Simulation summary

* Ga2Te2Se (space group Cc): HSE06 + SOC number density of carriers of each sign without doping at 900 K 1.4e+15 per cm³
* SrPdPt2O6 (space group Cmmm): r2SCAN + SOC (remark: The undoped crystal's own electrons and holes change the coefficient by 10 μV/K or more up to 10¹⁸ per cm³ at 300 K, up to 10²⁰ at 600 K and up to 10²⁰ at 900 K, and the second set's often at heavier doping and lower temperature too. Those values hang on the gap, and on giving electrons and holes the same relaxation time. r2SCAN usually makes a gap too narrow. HSE06 gives these bands a gap of 1.67 eV) number density of carriers of each sign without doping at 300 K 8.3e+16 per cm³, number density of carriers of each sign without doping at 600 K 1e+19 per cm³, number density of carriers of each sign without doping at 900 K 6.5e+19 per cm³
* YBi2O4F (space group P4/mmm): r2SCAN + SOC number density of carriers of each sign without doping at 900 K 5.8e+15 per cm³
* TiNiGe (space group Pnma): r2SCAN + SOC (remark: The undoped crystal's own electrons and holes change the coefficient by 10 μV/K or more up to 10²¹ per cm³ at 300 K, up to 10²¹ at 600 K and up to 10²¹ at 900 K, and the second set's often at heavier doping and lower temperature too. Those values, of which some even have their sign reversed, hang on the overlap, and on giving electrons and holes the same relaxation time. HSE06 gives these bands no gap) number density of carriers of each sign without doping at 300 K 1.9e+20 per cm³, number density of carriers of each sign without doping at 600 K 4.1e+20 per cm³, number density of carriers of each sign without doping at 900 K 8.5e+20 per cm³